Calculated properties

Crystal	Space group	Theory	Remark	Result
monoclinic Al2 Hg1 Li2 S5	C2, no. 5	r2SCAN	-	unit-cell volume 831.6 Å³; number of formula units Z 4; volume per atom 20.79 Å³
hexagonal Pt1 Sb1 U1	P6_3/mmc, no. 194	r2SCAN	doubtful: this method may have relaxed the cell to another structure than the given one	unit-cell volume 125.5 Å³; number of atoms in the cell 6; volume per atom 20.91 Å³
Mo2NbSb	P42/mmc	PET-MAD-S 1.6 (machine-learned potential)	-	unit-cell volume 136.9 Å³; number of formula units Z 2; volume per atom 17.12 Å³
In2Ga2AsN3	Pm	PET-MAD-S 1.6 (machine-learned potential)	-	unit-cell volume 126.5 Å³; number of atoms in the cell 8